Simulation summary

Task: estimate the DFT-HSE06 result for diffusion of interstitial copper in diamond-cubic carbon [Fd3̄m] (neutral, unpaired electrons: 1).
Answer: 3D migration energy barrier Em 0.15 eV

Q: What does r2SCAN+rVV10 on a learned potential's paths give for S migration by the interstitial mechanism in ottemannite Sn2S3 [Pnma] (path: the easiest)?
A: The activation barrier for hopping is 0.49 eV.

Q: What does DFT-r2SCAN give for diffusion of interstitial zirconium in ordered zinc-blende In₀.₅Ga₀.₅As (+2 charge state)?
A: The ΔEm for migration in the (0 0 1) plane is 1.07 eV.

Q: What does DFT-r2SCAN give for Au migration by the interstitial mechanism in GaN (wurtzite, charge +1) (remark: this method missed its lab check)?
A: The ΔEm for migration in the (0 0 1) plane is 1.09 eV.

Task: estimate the DFT-r2SCAN result for La migration by the interstitial mechanism in TiO2 [P42/mnm] (rutile, charge +3) (remark: The r2SCAN search in the smaller supercell gave a path whose top lies 0.3 eV above this path's highest saddle in that same cell; r2SCAN's barrier changed by -0.38 eV from the smaller supercell to the larger, so it may not be converged in the cell's size; In r2SCAN a form with the displaced host atom further from the guest, or the host further rearranged, lies up to 0.7 eV below the lowest compact form).
Answer: 3D migration energy barrier Em 1.43 eV

Task: estimate the DFT-HSE06 result for diffusion of interstitial antimony in wurtzite beryllium oxide [P6₃mc] (+3 charge state) (remark: In r2SCAN a form with the displaced host atom further from the guest, or the host further rearranged, lies up to 0.1 eV below the lowest compact form).
Answer: 3D migration energy barrier Em 2.12 eV

Q: What does DFT-r2SCAN give for diffusion of interstitial potassium in cadmium telluride (+1 charge state)?
A: The 3D migration energy barrier Em is 0.97 eV.

Task: estimate the RPA+ on HSE06's orbitals result for diffusion of interstitial germanium in 4H-silicon carbide (+2 charge state) (remark: this method missed its lab check).
Answer: ΔEm for migration in the (0 0 1) plane 2.06 eV

Q: What does DFT-r2SCAN give for diffusion of interstitial titanium in hexagonal boron nitride (+2 charge state, unpaired electrons: 2) (remark: this method missed its lab check)?
A: The ΔEm for migration in the (0 0 1) plane is 0.90 eV.

Task: estimate the DFT-r2SCAN result for migration of the Zr_Rh–V_Rh pair in rhodium metal.
Answer: 3D migration energy barrier Em 1.92 eV, energy of the highest-lying transition state in which the impurity atom moves 0.94 eV, activation energy of the diffusion coefficient 3.57 eV, vacancy formation energy 1.81 eV and E_bind of the vacancy-impurity complex (attractive if > 0) 0.16 eV

Q: What does DFT-r2SCAN give for diffusion of interstitial copper in gallium antimonide (+1 charge state)?
A: The energy barrier for migration in three dimensions is 0.22 eV.

Q: What does DFT-r2SCAN give for Au migration by the vacancy mechanism in Al [Fm-3m] (fcc, on Al's site, paired with a vacancy of Al)?
A: The 3D migration energy barrier Em is 0.71 eV, the energy of the highest-lying transition state in which the impurity atom moves is 0.58 eV, the activation energy of the diffusion coefficient is 1.29 eV, the vacancy formation energy is 0.79 eV and the E_bind of the vacancy-impurity complex (attractive if > 0) is 0.21 eV.
Experimentally, Al (Fm-3m) has an activation energy of diffusion of 116 kJ/mol (for Au, dilute).

Task: estimate the DFT-r2SCAN result for diffusion of interstitial calcium in bulk 2H-molybdenum disulphide [P6₃/mmc] (+2 charge state) (remark: r2SCAN's barrier changed by -0.28 eV from the smaller supercell to the larger, so it may not be converged in the cell's size).
Answer: ΔEm for migration in the (0 0 1) plane 1.51 eV

Q: What does DFT-HSE06 give for migration of the In_La–V_La pair in hexagonal lanthana [P3̄m1] (-3 charge state)?
A: The ΔEm for migration in the (0 0 1) plane is 1.57 eV and the energy of the highest-lying transition state in which the impurity atom moves is 1.30 eV.

Q: What does DFT-HSE06 give for diffusion of interstitial phosphorus in bixbyite indium(III) oxide (+5 charge state) (remark: r2SCAN's barrier changed by -0.57 eV from the smaller supercell to the larger, so it may not be converged in the cell's size; r2SCAN's value in the smaller cell, where this and the later corrections are taken, differs from the larger cell's by 0.26 eV; this method missed its lab check)?
A: The energy barrier for migration in three dimensions is 1.90 eV.

Q: What does RPA+ on HSE06's orbitals give for diffusion of interstitial germanium in tetragonal STO (+4 charge state) (remark: r2SCAN's value in the smaller cell, where this and the later corrections are taken, differs from the larger cell's by 0.22 eV; this method missed its lab check)?
A: The energy barrier for migration in three dimensions is 0.83 eV.